First-principles data

[HISS+SOC] BaSr₃Ag₄Se₆ (Cm, No. 8): calculated E_gap = 2.18 eV